First-principles data

formula  symmetry  case  functional  remark  result  lab value
chalcopyrite zinc germanium diphosphide  I-42d, No. 122  -  r2SCAN  -  D_calc 4.17 g cm⁻³; energy relative to the most stable decomposition products -42 meV atom⁻¹; cohesive energy 3.32 eV per atom  density 4.17 g/cm³ (chalcopyrite)
AlBiF6  R-3, No. 148  -  PET-MAD-S 1.6 (machine-learned potential)  doubtful: it relaxed to a cell whose proportions differ from the given one's by over 8%  atomic volume 13.7 Å³/atom  -
Ga3Ge2IrY3  P-62m, No. 189  -  r2SCAN  -  absorptive part of the interband relative permittivity at 3 eV 20; absorptive part of the interband relative permittivity at 5 eV 9.5  -
CuAl5Se8  F-43m  at 600 K  r2SCAN  -  frequency at which the normalised accumulated lattice thermal conductivity reaches 50% 47 cm^-1; frequency at which the normalised accumulated lattice thermal conductivity reaches 90% 127 cm^-1  -